Simulation summary

Calculations on MoS2(0001) [P63/mmc] with a SiO2(101) [P41212] overlayer with r2SCAN+rVV10 yield a work of separation of 0.10 J/m², a shortest distance across of 1.60 Å and an interface dipole of 0.62 eV.